DFT results

1. cesium potassium tin chloride CsK2Sn2Cl7 (Imm2, No. 44), 119Sn Mössbauer spectrum: r²SCAN+rVV10 isomeric shift of Sn referred to CaSnO3 or SnO2 3.85 mm/s, quadrupole splitting ΔEQ of Sn 1.07 mm/s, Vzz(Sn) -12.5 ×10²¹ V/m², asymmetry parameter of the electric field gradient at Sn 0.46
2. IrPt4 intermetallic (I4/m, No. 87): DFT-r2SCAN V/N 15.1 Å³ per atom